Al2PSb in R3m, #160 | PBEsol | transverse speed of sound in a polycrystal: 3.180 km/s | elastic Debye temperature: 362.2 K
BaCa3S4 in Pm-3m | PBEsol | transverse speed of sound in a polycrystal: 3.316 km/s | elastic Debye temperature: 373.3 K
TiO2 in Pnma | PBEsol | transverse speed of sound in a polycrystal: 2.978 km/s | elastic Debye temperature: 390.7 K; vs expt.: TiO2 (phase not stated): transverse speed of sound = 5.13 km/s (298 K); TiO2 (tetragonal): Debye temperature = 760 K (single crystal)
Sc2InN3 in I4/mmm, #139, [001] axis strained uniaxially by +1.2% | PBEsol | transverse speed of sound in a polycrystal: 4.722 km/s | elastic Debye temperature: 685.5 K
Mg4PbSi in P4/mmm, #123 | PBEsol | transverse speed of sound in a polycrystal: 2.833 km/s | elastic Debye temperature: 325.5 K
NaInSe2 in R-3m, -2.4% biaxial strain in the (0001) plane | PBEsol | transverse speed of sound in a polycrystal: 2.284 km/s | elastic Debye temperature: 266.0 K
K5Na3S4 in P-43m, #215 | PET-OMAD-S (machine-learned potential) | transverse speed of sound in a polycrystal: 2.166 km/s | elastic Debye temperature: 234.2 K
CsRb2I3 in P-3m1, #164 | LDA | transverse speed of sound in a polycrystal: 1.460 km/s | elastic Debye temperature: 140.7 K
cubic magnesium silicide, [111] axis strained uniaxially by +1.6% | PBEsol | transverse speed of sound in a polycrystal: 4.657 km/s | elastic Debye temperature: 551.2 K; vs expt.: unstrained Mg2Si (Fm-3m): Debye temperature = 450 K (300 K)
Li8SeS3 in Pm-3m, #221 | PET-OMAD-S (machine-learned potential) | transverse speed of sound in a polycrystal: 3.814 km/s | elastic Debye temperature: 500.9 K
Al3P2As in I-4m2 | PBEsol | transverse speed of sound in a polycrystal: 3.922 km/s | elastic Debye temperature: 469.3 K
Cd4TeSe3 in Cm | PET-OMAD-S (machine-learned potential) | transverse speed of sound in a polycrystal: 1.576 km/s | elastic Debye temperature: 170.9 K
La4PSe3 in Pm-3m, #221 | PBEsol | transverse speed of sound in a polycrystal: 2.553 km/s | elastic Debye temperature: 282.1 K
Li4BrCl3 in Pm-3m | PET-OMAD-S (machine-learned potential) | transverse speed of sound in a polycrystal: 2.889 km/s | elastic Debye temperature: 369.3 K
SrCaMg4Sb4 in C2/m, #12 | PET-OMAD-S (machine-learned potential) | transverse speed of sound in a polycrystal: 2.497 km/s | elastic Debye temperature: 269.4 K
Nb5VSn2 in P-4m2, #115 | PET-MAD-S 1.6 (machine-learned potential) | transverse speed of sound in a polycrystal: 2.475 km/s | elastic Debye temperature: 314.4 K
B2NP in P3m1, +0.8% uniaxial strain along [1-100] | PBEsol | transverse speed of sound in a polycrystal: 7.727 km/s | elastic Debye temperature: 1229 K
zinc oxide, biaxially strained by -1% in the (0001) plane | PBEsol | transverse speed of sound in a polycrystal: 2.583 km/s | elastic Debye temperature: 382.8 K; vs expt.: unstrained ZnO (P63mc): Debye temperature = 419 K (298 K, from elastic constants, sound velocities); unstrained ZnO (wurtzite, P63mc): transverse speed of sound = 2945 m/s, or 2.945 km/s
NiPtAl2 in P4/mmm, #123 | PBEsol | transverse speed of sound in a polycrystal: 2.411 km/s | elastic Debye temperature: 342.5 K
HfTiNi2Sn2 in P-4m2, #115 | PBEsol | transverse speed of sound in a polycrystal: 2.929 km/s | elastic Debye temperature: 372.6 K
Zn2SSe in P3m1, #156, biaxially strained by -0.5% in the (0001) plane | PBEsol | transverse speed of sound in a polycrystal: 2.507 km/s | elastic Debye temperature: 305.0 K
Cs3RbBr4 in Pm-3m, #221 | PBE | transverse speed of sound in a polycrystal: 1.254 km/s | elastic Debye temperature: 113.8 K
calcium magnesium nitride in P-3m1, #164, biaxially strained by -0.8% in the (0001) plane | PBEsol | transverse speed of sound in a polycrystal: 5.115 km/s | elastic Debye temperature: 718.7 K